Calculated properties

crystal, symmetry, case, theory, remark, result
Ba2NpSnS6, P21/c, -, r2SCAN+rVV10, -, n(Ba 5p) per atom summed over filled states 6.0; Ba 5p-band center vs. VBM (occupied states) -12.13 eV; n(Np 6d) per atom summed over filled states 2.5; n(Np 5f) per atom summed over filled states 4.0; Np 5f-band center vs. VBM (occupied states) -0.79 eV; n(Sn 5s) per atom summed over filled states 1.1
PbInSeI, R3m, -, r2SCAN+rVV10, -, "effective hole mass parallel to the ab plane 0.21 mₑ; c-axis hole mass m_h,c 0.22 mₑ"
Mg2Ti4O9, P-3c1, -, r2SCAN+U, -, average Bader charge of Mg 1.76 e; average Bader charge of Ti 2.23 e; average Bader charge of O -1.38 e
HfMo3, Immm, -, r2SCAN meta-GGA, -, optical reflectivity R at 450 nm 57 %; optical reflectivity R at 550 nm 60 %; optical reflectivity R at 633 nm 64 %; optical reflectivity R at 650 nm 64 %
YP3O9, Cc, -, r2SCAN meta-GGA, -, n(Y 4d) per atom summed over filled states 1.1; Y 4d-band center vs. VBM (occupied states) -3.29 eV; n(P 3p) per atom summed over filled states 1.1; P 3p-band center vs. VBM (occupied states) -5.57 eV; n(O 2p) per atom summed over filled states 5.0; O 2p-band center vs. VBM (occupied states) -2.67 eV
"amorphous lanthanum-silicon-oxygen (18.2 at.% La, 18.2 at.% Si and 63.6 at.% O)", -, "zirconium dopant on a lanthanum site (ZrLa), mean value for the sites sampled", HSE06 hybrid DFT, this method missed its lab check; a learned potential made the glass; only 1 of 6 sites gave a value, "vertical level position in the gap measured from E_V, charge change +1 to 0 5.51 eV; vertical defect level below E_c, charge state +1 to 0 0.02 eV; vertical level position in the gap measured from E_V, charge change 0 to -1 5.97 eV; vertical defect level below E_c, charge state 0 to -1 -0.21 eV"
YTiP, P4/nmm, -, r2SCAN meta-GGA, -, volume per atom 18.9 Å³ per atom
GaAl2Te3, C2/m, -, HSE06 hybrid DFT, -, computed direct gap E_g^dir 2.08 eV; computed electronic band gap E_g with SOC included 1.93 eV; computed lowest direct bandgap including spin-orbit interaction 2.02 eV